First-principles data

[r2SCAN] Zn₂SnSe₄ (space group #82): ε∞ (r2SCAN) = 7.13
[r2SCAN] InGe₂P (space group #8): ε∞ (r2SCAN) = 13.03
[r2SCAN] BeCdSi₂As₄ (space group #82): ε∞ (r2SCAN) = 10.68
[r2SCAN] Zn₂Sn₃Ta₂O₁₃ (space group #14): ε∞ (r2SCAN) = 4.36
[r2SCAN] spinel MgIn₂Se₄: ε∞ (r2SCAN) = 6.81
[r2SCAN] MgV₂O₆ (space group #12): ε∞ (r2SCAN) = 3.89
[r2SCAN] LaGaOSe₂ (space group #29): ε∞ (r2SCAN) = 6.30
[r2SCAN] NaZnP (space group P4/nmm): ε∞ (r2SCAN) = 7.86